Compound & Space group & Method & Result \\
\hline
SnCsBO$_3$ & P2$_1$3 & DFT-r2SCAN & V$_{zz}$ at the Cs nucleus 6.72 ×10²¹ V/m²; (V$_{xx}$ − V$_{yy}$)/V$_{zz}$ at the Cs site 0.00; absolute value of the nuclear quadrupole coupling constant of cesium 0.557 MHz; Cs NQR frequency ν$_{NQR}$ (highest line) 0.119 MHz; V$_{zz}$ at the Sn nucleus -26.2 ×10²¹ V/m²; (V$_{xx}$ − V$_{yy}$)/V$_{zz}$ at the Sn site 0.00 \\
KYb(C$_2$O$_4$)$_2$·4H$_2$O & C2/c & r²SCAN+rVV10 & V$_{zz}$ at the K nucleus -1.44 ×10²¹ V/m²; (V$_{xx}$ − V$_{yy}$)/V$_{zz}$ at the K site 0.41; absolute value of the nuclear quadrupole coupling constant of potassium 2.10 MHz; K NQR frequency ν$_{NQR}$ (highest line) 1.08 MHz \\
Zn$_2$Hf$_2$Mg & P4/mbm & DFT-r2SCAN & V$_{zz}$ at the Mg nucleus 0.65 ×10²¹ V/m²; (V$_{xx}$ − V$_{yy}$)/V$_{zz}$ at the Mg site 0.00; absolute value of the nuclear quadrupole coupling constant of magnesium 3.12 MHz; Mg NQR frequency ν$_{NQR}$ (highest line) 0.937 MHz; V$_{zz}$ at the Hf nucleus 20.2 ×10²¹ V/m²; (V$_{xx}$ − V$_{yy}$)/V$_{zz}$ at the Hf site 0.16 \\
Sc2PdSi3 & Fmmm & DFT-r2SCAN & V$_{zz}$ at the Pd nucleus 5.41 ×10²¹ V/m²; (V$_{xx}$ − V$_{yy}$)/V$_{zz}$ at the Pd site 0.03; absolute value of the nuclear quadrupole coupling constant of palladium 86.3 MHz; Pd NQR frequency ν$_{NQR}$ (highest line) 25.9 MHz \\
RbPH$_2$Cl$_8$ & P-1 & r²SCAN+rVV10 & V$_{zz}$ at the H nucleus 2.20 ×10²¹ V/m²; (V$_{xx}$ − V$_{yy}$)/V$_{zz}$ at the H site 0.02; absolute value of the nuclear quadrupole coupling constant of hydrogen 0.152 MHz; H NQR frequency ν$_{NQR}$ (highest line) 0.115 MHz \\
EuMg5Bi2Sb2 & P-3m1 & r²SCAN+rVV10 & V$_{zz}$ at the Eu nucleus -0.13 ×10²¹ V/m²; (V$_{xx}$ − V$_{yy}$)/V$_{zz}$ at the Eu site 0.00; absolute value of the nuclear quadrupole coupling constant of europium 2.75 MHz; Eu NQR frequency ν$_{NQR}$ (highest line) 0.824 MHz; V$_{zz}$ at the Bi nucleus 9.30 ×10²¹ V/m²; (V$_{xx}$ − V$_{yy}$)/V$_{zz}$ at the Bi site 0.00 \\
La$_2$SrO$_4$ & Pnma & DFT-r2SCAN & V$_{zz}$ at the Sr nucleus 4.65 ×10²¹ V/m²; (V$_{xx}$ − V$_{yy}$)/V$_{zz}$ at the Sr site 0.35; absolute value of the nuclear quadrupole coupling constant of strontium 34.3 MHz; Sr NQR frequency ν$_{NQR}$ (highest line) 5.65 MHz \\
TiNbGaN & P-6m2 & DFT-r2SCAN & V$_{zz}$ at the Ti nucleus 1.05 ×10²¹ V/m²; (V$_{xx}$ − V$_{yy}$)/V$_{zz}$ at the Ti site 0.00; absolute value of the nuclear quadrupole coupling constant of titanium 6.29 MHz; Ti NQR frequency ν$_{NQR}$ (highest line) 1.35 MHz; V$_{zz}$ at the Nb nucleus 3.22 ×10²¹ V/m²; (V$_{xx}$ − V$_{yy}$)/V$_{zz}$ at the Nb site 0.00 \\
Al$_9$Cu$_2$Y$_3$ & Immm & DFT-r2SCAN & V$_{zz}$ at the Cu nucleus -1.17 ×10²¹ V/m²; (V$_{xx}$ − V$_{yy}$)/V$_{zz}$ at the Cu site 0.96; absolute value of the nuclear quadrupole coupling constant of copper 6.21 MHz; Cu NQR frequency ν$_{NQR}$ (highest line) 3.55 MHz \\
Y2CoB6 & Pbam & DFT-r2SCAN & V$_{zz}$ at the Co nucleus 4.08 ×10²¹ V/m²; (V$_{xx}$ − V$_{yy}$)/V$_{zz}$ at the Co site 0.44; absolute value of the nuclear quadrupole coupling constant of cobalt 41.5 MHz; Co NQR frequency ν$_{NQR}$ (highest line) 8.71 MHz \\
Ga$_2$RuY & Pnma & DFT-r2SCAN & V$_{zz}$ at the Y nucleus -6.56 ×10²¹ V/m²; (V$_{xx}$ − V$_{yy}$)/V$_{zz}$ at the Y site 0.65; V$_{zz}$ at the Ru nucleus 5.04 ×10²¹ V/m²; (V$_{xx}$ − V$_{yy}$)/V$_{zz}$ at the Ru site 0.40; absolute value of the nuclear quadrupole coupling constant of ruthenium 56.1 MHz; Ru NQR frequency ν$_{NQR}$ (highest line) 16.3 MHz \\
KTlCa2F8 & Pmmm & DFT-r2SCAN & V$_{zz}$ at the Ca nucleus -1.85 ×10²¹ V/m²; (V$_{xx}$ − V$_{yy}$)/V$_{zz}$ at the Ca site 0.68; absolute value of the nuclear quadrupole coupling constant of calcium 1.82 MHz; Ca NQR frequency ν$_{NQR}$ (highest line) 0.372 MHz \\
Pd8B2As & C2/m & DFT-r2SCAN & V$_{zz}$ at the B nucleus -0.69 ×10²¹ V/m²; (V$_{xx}$ − V$_{yy}$)/V$_{zz}$ at the B site 0.95; absolute value of the nuclear quadrupole coupling constant of boron 0.678 MHz; B NQR frequency ν$_{NQR}$ (highest line) 0.387 MHz; V$_{zz}$ at the As nucleus 3.21 ×10²¹ V/m²; (V$_{xx}$ − V$_{yy}$)/V$_{zz}$ at the As site 0.45 \\
InZn$_3$Zr$_{12}$ & P4/mmm & DFT-r2SCAN & V$_{zz}$ at the In nucleus 0.80 ×10²¹ V/m²; (V$_{xx}$ − V$_{yy}$)/V$_{zz}$ at the In site 0.00; absolute value of the nuclear quadrupole coupling constant of indium 14.9 MHz; In NQR frequency ν$_{NQR}$ (highest line) 2.49 MHz \\
Pd$_4$MgSc$_2$Y & R-3m & DFT-r2SCAN & V$_{zz}$ at the Y nucleus 0.46 ×10²¹ V/m²; (V$_{xx}$ − V$_{yy}$)/V$_{zz}$ at the Y site 0.00; V$_{zz}$ at the Sc nucleus 1.27 ×10²¹ V/m²; (V$_{xx}$ − V$_{yy}$)/V$_{zz}$ at the Sc site 0.00; absolute value of the nuclear quadrupole coupling constant of scandium 6.75 MHz; Sc NQR frequency ν$_{NQR}$ (highest line) 1.45 MHz \\
KNaO$_2$H$_2$ & I4/mcm & DFT-r2SCAN & V$_{zz}$ at the K nucleus 0.90 ×10²¹ V/m²; (V$_{xx}$ − V$_{yy}$)/V$_{zz}$ at the K site 0.00; absolute value of the nuclear quadrupole coupling constant of potassium 1.32 MHz; K NQR frequency ν$_{NQR}$ (highest line) 0.658 MHz; V$_{zz}$ at the Na nucleus -1.29 ×10²¹ V/m²; (V$_{xx}$ − V$_{yy}$)/V$_{zz}$ at the Na site 0.00 \\
SnAg$_4$Ba & F-43m & DFT-r2SCAN & V$_{zz}$ at the Ba nucleus 0.00 ×10²¹ V/m²; V$_{zz}$ at the Ag nucleus -9.31 ×10²¹ V/m²; (V$_{xx}$ − V$_{yy}$)/V$_{zz}$ at the Ag site 0.00; V$_{zz}$ at the Sn nucleus 0.00 ×10²¹ V/m² \\
C$_4$H$_4$BrN$_2$O$_3$Rb & P2$_1$/c & r²SCAN+rVV10 & V$_{zz}$ at the Rb nucleus -2.52 ×10²¹ V/m²; (V$_{xx}$ − V$_{yy}$)/V$_{zz}$ at the Rb site 0.86; absolute value of the nuclear quadrupole coupling constant of rubidium 8.12 MHz; Rb NQR frequency ν$_{NQR}$ (highest line) 4.53 MHz; V$_{zz}$ at the Br nucleus 4.89 ×10²¹ V/m²; (V$_{xx}$ − V$_{yy}$)/V$_{zz}$ at the Br site 0.66 \\
NiPS & Pmn2$_1$ & DFT-r2SCAN & V$_{zz}$ at the Ni nucleus 1.58 ×10²¹ V/m²; (V$_{xx}$ − V$_{yy}$)/V$_{zz}$ at the Ni site 0.63; absolute value of the nuclear quadrupole coupling constant of nickel 6.20 MHz; Ni NQR frequency ν$_{NQR}$ (highest line) 3.30 MHz; V$_{zz}$ at the P nucleus 6.82 ×10²¹ V/m²; (V$_{xx}$ − V$_{yy}$)/V$_{zz}$ at the P site 0.32 \\
Ga$_4$CdMgS$_8$ & P-4 & DFT-r2SCAN & V$_{zz}$ at the Mg nucleus 0.84 ×10²¹ V/m²; (V$_{xx}$ − V$_{yy}$)/V$_{zz}$ at the Mg site 0.00; absolute value of the nuclear quadrupole coupling constant of magnesium 4.02 MHz; Mg NQR frequency ν$_{NQR}$ (highest line) 1.21 MHz; V$_{zz}$ at the Cd nucleus 3.89 ×10²¹ V/m²; (V$_{xx}$ − V$_{yy}$)/V$_{zz}$ at the Cd site 0.00 \\
C$_{17}$H$_{17}$I$_2$N$_2$P & P-1 & r²SCAN+rVV10 & V$_{zz}$ at the P nucleus -13.6 ×10²¹ V/m²; (V$_{xx}$ − V$_{yy}$)/V$_{zz}$ at the P site 0.42 \\
SnZr$_3$ & Pmmn & DFT-r2SCAN & V$_{zz}$ at the Sn nucleus 3.96 ×10²¹ V/m²; (V$_{xx}$ − V$_{yy}$)/V$_{zz}$ at the Sn site 0.98 \\
CuTlNaI$_3$ & P2$_1$/m & r²SCAN+rVV10 & V$_{zz}$ at the Cu nucleus -0.74 ×10²¹ V/m²; (V$_{xx}$ − V$_{yy}$)/V$_{zz}$ at the Cu site 0.31; absolute value of the nuclear quadrupole coupling constant of copper 3.92 MHz; Cu NQR frequency ν$_{NQR}$ (highest line) 1.99 MHz \\
RhCa$_2$BaO$_5$ & Immm & DFT-r2SCAN & V$_{zz}$ at the Ba nucleus 11.7 ×10²¹ V/m²; (V$_{xx}$ − V$_{yy}$)/V$_{zz}$ at the Ba site 0.09; absolute value of the nuclear quadrupole coupling constant of barium 66.6 MHz; Ba NQR frequency ν$_{NQR}$ (highest line) 33.3 MHz; V$_{zz}$ at the Ca nucleus 1.24 ×10²¹ V/m²; (V$_{xx}$ − V$_{yy}$)/V$_{zz}$ at the Ca site 0.77 \\